First-principles data

## rhombohedral LiPO₃ (R3̄, no. 148)
r²SCAN+rVV10 results
density: 1.98 g/cm³
energy above competing phases: 47 meV/atom
cohesive energy: 5.18 eV/atom
observed: LiPO3 (monoclinic, P2/c): density 2.461 g/cm³

## tetragonal Ti₄Nb₉ (I4/m, no. 87)
r²SCAN results
density: 7.41 g/cm³
energy above competing phases: 38 meV/atom
cohesive energy: 5.86 eV/atom
states at Fermi level: 1.59 per eV per atom

## orthorhombic K₅Mo₁₁O₃₁ (Amm2, no. 38)
r²SCAN results
density: 4.93 g/cm³
energy above competing phases: 16 meV/atom
cohesive energy: 5.46 eV/atom
states at Fermi level: 0.24 per eV per atom

## tetragonal Cu₃Sb (I4/mmm, no. 139)
r²SCAN results
density: 8.08 g/cm³
cohesive energy: 3.46 eV/atom
states at Fermi level: 0.366 per eV per atom

## CaFe2PdO5 (P4/mbm)
r²SCAN results
density: 5.49 g/cm³
energy above competing phases: 136 meV/atom
cohesive energy: 5.00 eV/atom

## tetragonal Li₄RuH₅ (I4/m, no. 87)
r²SCAN results
density: 2.80 g/cm³
energy above competing phases: 20 meV/atom
cohesive energy: 2.87 eV/atom
states at Fermi level: 0.10 per eV per atom

## PtInSn (F-43m)
r²SCAN+rVV10 results
density: 10.86 g/cm³
cohesive energy: 4.64 eV/atom
states at Fermi level: 0.30 per eV per atom

## rhombohedral NaPd₄P₂ (R3̄m, no. 166)
r²SCAN+rVV10 results
density: 7.37 g/cm³
energy above competing phases: 127 meV/atom
cohesive energy: 4.13 eV/atom
states at Fermi level: 0.51 per eV per atom

## cubic Hf₃Pb (Pm3̄m, no. 221)
r²SCAN results
density: 13.94 g/cm³
cohesive energy: 5.53 eV/atom
states at Fermi level: 0.65 per eV per atom

## tetragonal UIrPN (P4/nmm, no. 129)
r²SCAN results
density: 12.86 g/cm³
energy above competing phases: -85 meV/atom
cohesive energy: 6.48 eV/atom
states at Fermi level: 0.27 per eV per atom

## trigonal Sn₂Sb₂Te₅ (P3̄m1, no. 164)
optB86b-vdW results
density: 6.38 g/cm³
energy above competing phases: 2 meV/atom

## orthorhombic BaMg₅Sb₄ (Pmmn, no. 59)
r²SCAN results
density: 4.10 g/cm³
energy above competing phases: 33 meV/atom
cohesive energy: 2.79 eV/atom